Simulation summary

| Formula | Space group | System | Theory | Remark | Result |
|---|---|---|---|---|---|
| LiNbO3-type ZnGeO3 | R3c | - | r2SCAN+rVV10 | - | total magnetic moment per atom 0.00 μB/atom |
| Ba5Rh14B10 | Fmmm | - | r2SCAN meta-GGA | - | average volume per atom 14.4 Å3/atom |
| VSn3Se8 | P2/m, No. 10 | - | HSEsol | - | calculated band gap 0.00 eV |
| LaSiO3F | P-62c, No. 190 | - | r2SCAN meta-GGA | - | total magnetic moment per atom 0.00 μB/atom |
| LaYO2 | R-3m | neutral O vacancy | r2SCAN meta-GGA | - | vacancy-induced change in total magnetic moment 0.00 Bohr magnetons |
| PbAs2Te4 | C2/m | (001) surface | r2SCAN+rVV10 | - | surface ionization potential (IP) 4.98 eV |
| Pd5AuGe3 | P63/mcm, No. 193 | under 2.5 GPa pressure | vdW-DF2 | - | electronic DOS in a window of about ±0.4 eV centered on the Fermi energy 0.551 states/eV per atom |
| M'-YTaO4 | P2/c | - | r2SCAN meta-GGA | - | fixed-lattice dE_CBM/dT at room temperature -0.27 meV/K; CBM ZPR (fixed lattice) -263 meV; phonon-induced CBM shift at room temperature in a fixed cell -302 meV |
| SiS2 | P21/c | S vacancy, site 4e at 0.25 0.14 0.49 | HSE06 hybrid DFT | - | transition level ε(0/2+) measured from the VBM 0.84 eV; transition level ε(0/2+) measured down from the CBM 3.24 eV; transition level ε(-/0) measured from the VBM 3.70 eV; transition level ε(-/0) measured down from the CBM 0.38 eV |
| La2Ni5Zn5 | Pmmm, No. 47 | - | r2SCAN meta-GGA | - | real part of the dielectric function at 633 nm -4.3; imaginary relative permittivity (2nk) at 633 nm 13 |
| SrS2 | I4/mcm, No. 140 | - | r2SCAN meta-GGA | - | modulus of elasticity in shear 31.3 GPa; E 78.4 GPa; Poisson's ratio 0.25; crystal density 3.49 g/cm³; bulk modulus B 52.5 GPa; universal anisotropy index A^U 0.91 |
| AlN | Fm-3m | holes | HSE06 + SOC | - | Seebeck coefficient at 600 K and a carrier concentration of 1e+18 cm⁻³ 725 μV/K; Seebeck coefficient at 600 K and a carrier concentration of 1e+19 cm⁻³ 527 μV/K; Seebeck coefficient at 600 K and a carrier concentration of 1e+20 cm⁻³ 331 μV/K; Seebeck coefficient at 600 K and a carrier concentration of 1e+21 cm⁻³ 148 μV/K |
| RbTlO2 | R-3m, No. 166 | - | r2SCAN meta-GGA | - | mean phonon frequency ⟨ω⟩ for Rb atoms 100 cm-1; mean phonon frequency ⟨ω⟩ for Tl atoms 105 cm-1; mean phonon frequency ⟨ω⟩ for O atoms 318 cm-1 |
| ordered Cs0.75Na0.25Pb | Cmcm, No. 63 | - | HSE06 hybrid DFT | - | calculated band gap 0.89 eV |
| Ba4Sc3O8 | I4/mmm | - | r2SCAN meta-GGA | - | site magnetic moment (max.) 0.20 Bohr magnetons; saturation magnetisation μ_0M_s 0.00 T; energy by which FM order is favored over the best competing order -37 meV per magnetic atom |
| LiYbAlCl6 | P-31c | - | HSE06 hybrid DFT | - | calculated E_g (direct) 3.39 eV; calculated E_g (with SOC) 2.75 eV; calculated smallest direct gap including spin–orbit coupling (SOC) 2.75 eV |
| Bi3In5S12 | C2/m, No. 12 | - | r2SCAN meta-GGA | - | Fröhlich α (electrons) 2.14; stabilisation energy of the electron polaron 54 meV; polaronic electron mass 1.4 m0; Fröhlich electron-phonon coupling parameter for holes 2.37; hole polaron binding energy 60 meV; hole polaron effective mass 1.8 m0 |
| Sr2Ca3As4 | P21/c | - | r2SCAN+rVV10 | - | average on-site IFC (Sr) 70 N/m; average on-site IFC (Ca) 76 N/m; average on-site IFC (As) 87 N/m |
| Lu4Hf3O12 | P-1 | - | r2SCAN meta-GGA | - | average partial charge on lutetium by Bader partitioning 2.22 e; average partial charge on hafnium by Bader partitioning 2.71 e; average partial charge on oxygen by Bader partitioning -1.41 e |
| ScAl3N4 | Cm | - | at 0 K, r2SCAN | - | maximum r_ij^S 2.08 pm/V; max. n³r^S/ε (ε parallel to the field) 2.36 pm/V; clamped (n³r)_max 21.9 pm/V |
| Ti2O(PO4)2 | C2/m, No. 12 | - | r2SCAN meta-GGA | - | average on-site IFC (Ti) 363 N/m; average on-site IFC (P) 970 N/m; average on-site IFC (O) 342 N/m |
| Y2Ru2Ga2C | C2/m, No. 12 | - | r2SCAN meta-GGA | - | average volume per atom 17.7 Å3/atom |
| InSe(0001) [P63/mmc]/TcP3(100) | - | - | r2SCAN+rVV10 | - | interfacial work of separation 0.26 J/m2; minimum interfacial distance 3.23 Å; interface dipole potential step ΔV -0.08 eV |
| BaMg2P2 | P-3m1 | neutral P vacancy, P-rich | r2SCAN+rVV10 | - | defect formation energy (no ionic relaxation) 4.06 eV |
| Zr8ZnSn2 | C2/m, No. 12 | - | r2SCAN meta-GGA | - | average partial charge on zirconium by Bader partitioning 0.52 e; average partial charge on zinc by Bader partitioning -1.23 e; average partial charge on tin by Bader partitioning -1.47 e |
| InGaSTe | Pm | +2% biaxial strain in the (001) plane | DSH | - | calculated direct gap E_g,dir 1.801 eV |
| TaNbO2Br4I2 | Cm, No. 8 | uniaxial strain ∥ [001]: +1.6% | SevenNet-0+D3(BJ) (machine-learned potential) | without LO-TO splitting | ω_max(Γ) 337 cm-1 |
| SrZnC2O6 | R-3 | -0.75% biaxial strain in the (10-10) plane | GGA-PBEsol | - | average volume per atom 11.4 Å3/atom |
| CsCa(CO3)F | P-62m, No. 189 | - | r2SCAN meta-GGA | - | E_form -2.62 eV per atom |
| stannite-type Cu2CdGeTe4 | - | electron transport | r2SCAN + SOC | The undoped crystal's own electrons and holes change the coefficient by 10 μV/K or more up to 10¹⁹ per cm³ at 300 K, up to 10¹⁹ at 600 K and up to 10²⁰ at 900 K, and the second set's often at heavier doping and lower temperature too. Those values hang on the gap, and on giving electrons and holes the same relaxation time. r2SCAN usually makes a gap too narrow. HSE06 gives these bands a gap of 0.48 eV | peak τ-scaled power factor σS²/τ at room temperature 3.6 ×10¹⁰ W/(m K² s); peak τ-scaled power factor σS²/τ at 600 K 9.8 ×10¹⁰ W/(m K² s); peak τ-scaled power factor σS²/τ at 900 K 15 ×10¹⁰ W/(m K² s) |
| cubic Laves phase LaRu2 | - | (111) slab, terminated by a half layer of Ru, with La beneath | r2SCAN meta-GGA | - | outward relaxation of surface Ru atoms relative to the slab center -0.50 Å |
| LaYTe6 | Amm2, No. 38 | - | HSE06 hybrid DFT | - | calculated band gap 0.00 eV |